DFT results

crystal	space group	method	remark	result
monoclinic Ag<sub>2</sub>ZnSiSeS<sub>3</sub>	No. 8	r2SCAN+rVV10	-	conventional cell volume 339.0 Å³; number of atoms in the cell 16
monoclinic K<sub>2</sub>Na<sub>2</sub>PbO<sub>4</sub>	No. 12	r²SCAN	-	conventional cell volume 305.0 Å³; number of atoms in the cell 18
NiSbS3	C2/m	r2SCAN+rVV10	-	conventional cell volume (Z = 4) 399.4 Å³
cubic LiPdBe<sub>2</sub>	No. 225	r²SCAN	-	conventional cell volume 170.4 Å³; number of atoms in the cell 16; volume per atom 10.65 Å³
monoclinic C<sub>7</sub>H<sub>8</sub>N<sub>4</sub>Te	No. 4	r2SCAN+D3(BJ)	-	conventional cell volume 439.7 Å³; number of atoms in the cell 40; volume per atom 10.99 Å³
tetragonal Ta<sub>4</sub>WCr	No. 123	HSE12	-	conventional cell volume 99.55 Å³; number of atoms in the cell 6
K4MgCl6	R-3c	r2SCAN+rVV10	-	conventional cell volume (hexagonal axes) 1787 Å³; number of formula units Z 6
Ti2TcCo	Fm-3m	r²SCAN	-	conventional cell volume 222.2 Å³; number of formula units Z 4
tetragonal Co<sub>5</sub>Pd<sub>13</sub>Sn<sub>2</sub>	No. 123	GGA-PBE	-	conventional cell volume 297.2 Å³; number of atoms in the cell 20
monoclinic Y<sub>3</sub>Pt<sub>7</sub>Si<sub>4</sub>	No. 12	r²SCAN	-	conventional cell volume 476.0 Å³; number of atoms in the cell 28
Al3Ni2	R-3m	SevenNet-l3i5 (machine-learned potential)	-	conventional cell volume (hexagonal axes, 15 atoms) 204.3 Å³
triclinic ZnGa<sub>2</sub>HfS<sub>6</sub>	No. 1	r2SCAN+rVV10	-	conventional cell volume 1674 Å³; number of formula units Z 8
TiFe6Ga6	C2/m	r²SCAN	-	conventional cell volume 710.3 Å³; number of formula units Z 4; volume per atom 13.66 Å³
monoclinic barium americate	No. 15	r²SCAN	-	conventional cell volume (Z = 4) 334.2 Å³
tetragonal CSi<sub>3</sub>	No. 115	MACE-MPA-0 (machine-learned potential)	doubtful: it relaxed to a cell whose proportions differ from the given one's by over 8%	conventional cell volume (Z = 1) 57.74 Å³
CdZn4Se4Te	Imm2	PET-MAD-S 1.6 (machine-learned potential)	-	conventional cell volume 499.2 Å³; number of formula units Z 2
monoclinic Rb<sub>2</sub>TlUCl<sub>8</sub>	No. 10	r2SCAN+U	-	conventional cell volume (12 atoms) 460.3 Å³
orthorhombic Hf<sub>2</sub>TiVTa<sub>4</sub>Ge<sub>4</sub>	No. 38	r²SCAN	-	conventional cell volume 419.2 Å³; number of atoms in the cell 24; volume per atom 17.46 Å³
L12 Pt<sub>3</sub>Ge	No. 221	r²SCAN	-	conventional cell volume 60.84 Å³; number of atoms in the cell 4
monoclinic HgN<sub>2</sub>	No. 12	GGA-PBEsol	doubtful	conventional cell volume 153.4 Å³; number of atoms in the cell 6
C14 VBe2	P63/mmc	r²SCAN	-	conventional cell volume 116.2 Å³; number of formula units Z 4
tetragonal Fe<sub>2</sub>Co<sub>2</sub>NiIrGa<sub>2</sub>	No. 115	r²SCAN	-	conventional cell volume 98.40 Å³; number of formula units Z 1
rhombohedral TiW<sub>4</sub>C<sub>5</sub>	No. 160	r²SCAN	-	conventional cell volume (hexagonal axes) 310.8 Å³; number of formula units Z 3; volume per atom 10.36 Å³
NdCuSi	P63/mmc	r²SCAN	-	conventional cell volume 121.9 Å³; number of formula units Z 2
cubic LaPt<sub>3</sub>	No. 221	HSE06	-	conventional cell volume (Z = 1) 74.26 Å³
monoclinic Fe<sub>2</sub>InCrS<sub>6</sub>	No. 15	r²SCAN	-	conventional cell volume 793.6 Å³; number of formula units Z 4
rhombohedral CoFe	No. 166	MEAM (force field)	-	conventional cell volume (hexagonal axes) 69.41 Å³; number of atoms in the cell 6
hexagonal NiCu<sub>2</sub>Sn<sub>2</sub>	No. 187	r²SCAN	-	conventional cell volume 81.09 Å³; number of formula units Z 1
Bi2O3	Pnma	GGA-PBE	-	conventional cell volume (20 atoms) 335.8 Å³
rhombohedral chromium diboride	No. 166	GGA-PBEsol	-	conventional cell volume (hexagonal axes, Z = 6) 138.0 Å³
orthorhombic Li<sub>2</sub>CrMoF<sub>8</sub>	No. 65	GGA-PBE	-	conventional cell volume 287.0 Å³; number of atoms in the cell 24
Ga4NP2As	Pm	r²SCAN	-	conventional cell volume (8 atoms) 146.4 Å³; volume per atom 18.31 Å³